First-principles data

Experimentally, Li2B4O7 (I41cd) has a formation enthalpy of -804 kcal/mol, or -2.68 eV/atom (298 K). Calculations on Li2B4O7 in I41cd with r²SCAN+rVV10 yield a formation energy of -2.62 eV/atom. With MACE-MPA-0 (machine-learned potential), we obtain for BiO2 in Fm-3m a formation energy of -1.08 eV/atom.